Computed values

HISS gives Nb10CoRh (No. 12) a unit-cell volume of 401.3 Å³, a number of formula units Z of 2 and a volume per atom of 16.72 Å³. DFT (r2SCAN) gives BaPb2IF5 (No. 129) a unit-cell volume of 366.1 Å³ and a number of formula units Z of 2. r2SCAN+rVV10 predicts that Bi2AsTe (No. 166) has a unit-cell volume (hexagonal axes, Z = 3) of 355.7 Å³. r2SCAN+rVV10 gives Ba2Bi (No. 139) a unit-cell volume of 533.3 Å³ and a number of atoms in the cell of 12. DFT (r2SCAN) gives La4RhPt3 (No. 25) a unit-cell volume of 198.9 Å³ and a number of formula units Z of 1. MACE-MPA-0 (machine-learned potential) predicts that Hf2GeO6 (No. 71) has a unit-cell volume of 186.2 Å³ and a number of formula units Z of 2. HSE12 predicts that Ag3PdNi (P2/m) (remark: doubtful) has a unit-cell volume of 161.4 Å³ and a number of formula units Z of 2. DFT-PBEsol predicts that Sr2CaNSb (No. 123) has a unit-cell volume of 128.0 Å³ and a number of formula units Z of 1. DFT-PBEsol gives Sr2PbZrO6 (No. 225) a unit-cell volume of 580.3 Å³ and a number of formula units Z of 4. PET-OMat-S (machine-learned potential) predicts that Nb2TaAl (No. 123) has a unit-cell volume (Z = 1) of 70.88 Å³. r2SCAN+rVV10 predicts that RbHg2SbBr2 (No. 38) has a unit-cell volume of 439.3 Å³ and a number of formula units Z of 2. rVV10 predicts that GaSb5Te9 (P3m1) has a unit-cell volume of 497.4 Å³ and a number of atoms in the cell of 15. Stillinger-Weber (force field) predicts that Zn2SSe (No. 31) has a unit-cell volume of 171.3 Å³, a number of formula units Z of 2 and a volume per atom of 21.41 Å³. DFT-PBEsol predicts that ZrRuCoSi2 (No. 119) has a unit-cell volume of 142.8 Å³ and a number of formula units Z of 2. PET-OMat-S (machine-learned potential) gives Sn4Ge7Pb (No. 156) a unit-cell volume of 355.9 Å³, a number of atoms in the cell of 12 and a volume per atom of 29.66 Å³. r2SCAN+SOC predicts that BaMgZn2Ga2 (No. 164) has a unit-cell volume of 132.6 Å³ and a number of atoms in the cell of 6. r2SCAN+rVV10 gives Rb4CaCl6 (No. 167) a unit-cell volume (hexagonal axes, 66 atoms) of 2097 Å³ and a volume per atom of 31.78 Å³. DFT-PBEsol predicts that GaIn4P2As3 (No. 44) has a unit-cell volume of 517.9 Å³ and a number of formula units Z of 2. DFT-PBEsol predicts that MnCo3 (No. 221) (remark: doubtful) has a unit-cell volume of 39.78 Å³ and a number of formula units Z of 1. N12 gives SiC (No. 136) a unit-cell volume of 83.62 Å³, a number of atoms in the cell of 8 and a volume per atom of 10.45 Å³. optB86b-vdW gives bulk Janus 2H-MoSeS a unit-cell volume of 114.8 Å³ and a number of atoms in the cell of 6. DFT-PBEsol gives Al2NP (No. 160) a unit-cell volume (hexagonal axes, 12 atoms) of 179.5 Å³ and a volume per atom of 14.96 Å³. HISS predicts that PdNi8CuSn2 (No. 156) has a unit-cell volume (12 atoms) of 147.1 Å³. PET-MAD-S 1.6 (machine-learned potential) predicts that hexagonal HfB2 has a unit-cell volume (Z = 1) of 29.35 Å³. DFT-PBEsol predicts that Sr2RhH5 (No. 107) has a unit-cell volume (16 atoms) of 213.7 Å³. r2SCAN+SOC gives HfLu2Au (No. 123) a unit-cell volume (4 atoms) of 92.66 Å³ and a volume per atom of 23.16 Å³. DFT (r2SCAN) gives LuPtP (No. 187) a unit-cell volume (3 atoms) of 54.54 Å³. MACE-MPA-0 (machine-learned potential) gives CaZnO2 (No. 65) a unit-cell volume (Z = 4) of 251.1 Å³ and a volume per atom of 15.69 Å³. DFT (r2SCAN) predicts that Zn2CdHgTe4 (No. 121) has a unit-cell volume of 509.0 Å³, a number of formula units Z of 2 and a volume per atom of 31.81 Å³. HSE06+D3 predicts that HfP2S6 (No. 146) has a unit-cell volume (hexagonal axes) of 597.2 Å³ and a number of formula units Z of 3. hybrid DFT (HSE06) predicts that Cd8TeSe4S3 (No. 8) has a unit-cell volume (32 atoms) of 908.9 Å³. r2SCAN+rVV10 predicts that NaTlF4 (P3) has a unit-cell volume of 211.1 Å³ and a number of formula units Z of 3.